{"compound": "KSmSeS", "space_group": "R3m, #160", "method": "r²SCAN+rVV10", "me* [m₀]": 0.54}
{"compound": "InZrTaO₆", "space_group": "P-31c, #163", "method": "r2SCAN", "me* [m₀]": 0.83}
{"compound": "ordered SiTe₀.₅S₁.₅", "space_group": "C2, #5", "method": "PBEsol", "me* [m₀]": 0.47}
{"compound": "YScAl2N4", "space_group": "I-4m2", "method": "HSE06", "remark": "doubtful", "me* [m₀]": 0.36}
{"compound": "AlGa₂AsO₇", "space_group": "Cm, #8", "method": "optB88-vdW", "me* [m₀]": 0.33}
{"compound": "CsGaSe₂", "space_group": "C2/c, #15", "method": "r2SCAN", "remark": "doubtful", "me* [m₀]": 0.69}
{"compound": "Rb₂SbF₅", "space_group": "Cmcm, #63", "method": "LDA", "me* [m₀]": 1.04}
{"compound": "Nd(ClO₄)₃", "space_group": "P6₃/m, #176", "method": "r2SCAN", "me* [m₀]": 1.30}
{"compound": "SrTiF₆", "space_group": "R-3, #148", "method": "r2SCAN", "me* [m₀]": 19.00}
{"compound": "Rb2Sn2SbAs", "space_group": "P3m1", "method": "r²SCAN+rVV10", "me* [m₀]": 0.23}
{"compound": "C6H3ClN2O5", "space_group": "P21", "method": "r²SCAN+rVV10", "me* [m₀]": 4.50}
{"compound": "Na2BaMnP2O8", "space_group": "P-3m1", "method": "PBEsol", "me* [m₀]": 1.08}
{"compound": "Li₃Pm₂YS₆", "space_group": "C2/m, #12", "method": "r2SCAN", "me* [m₀]": 0.48}
{"compound": "TlTmIn₂Cl₆", "space_group": "R-3, #148", "method": "r²SCAN+rVV10", "me* [m₀]": 0.81}
{"compound": "Pu₂I₂Cl₃", "space_group": "C2/m, #12", "method": "r²SCAN+rVV10", "me* [m₀]": 21.00}
{"compound": "Mg₄ZnCdSe₆", "space_group": "C2, #5", "method": "r2SCAN", "remark": "doubtful", "me* [m₀]": 0.28}
{"compound": "Fr2AgInCl6", "space_group": "Fm-3m", "method": "PBEsol+SOC", "me* [m₀]": 0.26}
{"compound": "Cs₄OBrI", "space_group": "I4mm, #107", "method": "LDA", "me* [m₀]": 0.36}
{"compound": "Al₃BP₄", "space_group": "R3m, #160", "method": "rMGGAC", "remark": "doubtful", "me* [m₀]": 0.38}
{"compound": "SrLaS2F", "space_group": "P4/nmm", "method": "r2SCAN", "me* [m₀]": 0.50}
{"compound": "PbPtCrO₆", "space_group": "P-31c, #163", "method": "r2SCAN", "me* [m₀]": 5.30}
{"compound": "Na₃Ca₂WO₆", "space_group": "C2/m, #12", "method": "r²SCAN+U", "me* [m₀]": 4.60}
{"compound": "Ca₂ZnO₃", "space_group": "C2/m, #12", "method": "BEEF-vdW", "me* [m₀]": 0.35}
{"compound": "TlSr2IO6", "space_group": "R3", "method": "r2SCAN", "me* [m₀]": 1.10}